Calculated properties

Calculations on B3 BeSe with r2SCAN meta-GGA yield a mean on-site force constant Φii of Be of 127 N/m and a mean on-site force constant Φii of Se of 173 N/m. With r2SCAN meta-GGA, we obtain for Ga2SeS2 [No. 9] a mean on-site force constant Φii of Ga of 174 N/m, a mean on-site force constant Φii of Se of 141 N/m and a mean on-site force constant Φii of S of 148 N/m. Calculations on FeAsO4 [No. 2] with r2SCAN+U yield a mean on-site force constant Φii of Fe of 301 N/m, a mean on-site force constant Φii of As of 759 N/m and a mean on-site force constant Φii of O of 276 N/m. With r2SCAN meta-GGA, we obtain for RuPSe [No. 14] a mean on-site force constant Φii of Ru of 316 N/m, a mean on-site force constant Φii of P of 201 N/m and a mean on-site force constant Φii of Se of 236 N/m. Calculations on AgYLa2S5 [No. 36] with r2SCAN meta-GGA yield a mean on-site force constant Φii of Ag of 71 N/m, a mean on-site force constant Φii of La of 99 N/m, a mean on-site force constant Φii of Y of 133 N/m and a mean on-site force constant Φii of S of 101 N/m. Calculations on InAuTi [No. 216] with r2SCAN meta-GGA yield a mean on-site force constant Φii of Ti of 124 N/m, a mean on-site force constant Φii of Au of 172 N/m and a mean on-site force constant Φii of In of 140 N/m. With r2SCAN meta-GGA, we obtain for LaSO4Cl [No. 14] a mean on-site force constant Φii of La of 156 N/m, a mean on-site force constant Φii of S of 1228 N/m, a mean on-site force constant Φii of Cl of 67 N/m and a mean on-site force constant Φii of O of 356 N/m. Calculations on WCaO4 [No. 88] with r2SCAN meta-GGA yield a mean on-site force constant Φii of Ca of 107 N/m, a mean on-site force constant Φii of W of 993 N/m and a mean on-site force constant Φii of O of 271 N/m. Calculations on orthorhombic AlGdO3 with r2SCAN meta-GGA yield a mean on-site force constant Φii of Gd of 226 N/m, a mean on-site force constant Φii of Al of 319 N/m and a mean on-site force constant Φii of O of 223 N/m. Calculations on KOH·H2O [No. 14] with r2SCAN meta-GGA yield a mean on-site force constant Φii of K of 40 N/m, a mean on-site force constant Φii of O of 384 N/m and a mean on-site force constant Φii of H of 226 N/m. With r2SCAN+rVV10, we obtain for CsP7 [Pbcm] a mean on-site force constant Φii of Cs of 27 N/m and a mean on-site force constant Φii of P of 186 N/m. Calculations on NH4LiPO3F [No. 14] with r2SCAN+rVV10 yield a mean on-site force constant Φii of Li of 85 N/m, a mean on-site force constant Φii of P of 1066 N/m, a mean on-site force constant Φii of O of 357 N/m, a mean on-site force constant Φii of N of 1013 N/m, a mean on-site force constant Φii of H of 254 N/m and a mean on-site force constant Φii of F of 202 N/m. Calculations on C49-TiSi2 with r2SCAN meta-GGA yield a mean on-site force constant Φii of Ti of 221 N/m and a mean on-site force constant Φii of Si of 168 N/m. Calculations on AgLaCaTe2Se [No. 63] with r2SCAN+rVV10 yield a mean on-site force constant Φii of Ag of 57 N/m, a mean on-site force constant Φii of Ca of 35 N/m, a mean on-site force constant Φii of La of 103 N/m, a mean on-site force constant Φii of Te of 80 N/m and a mean on-site force constant Φii of Se of 81 N/m. Calculations on Bi2S3O12 [No. 15] with r2SCAN meta-GGA yield a mean on-site force constant Φii of Bi of 155 N/m, a mean on-site force constant Φii of S of 1182 N/m and a mean on-site force constant Φii of O of 346 N/m. With r2SCAN meta-GGA, we obtain for PdCuTeO6 [No. 15] a mean on-site force constant Φii of Cu of 129 N/m, a mean on-site force constant Φii of Pd of 647 N/m, a mean on-site force constant Φii of Te of 645 N/m and a mean on-site force constant Φii of O of 239 N/m.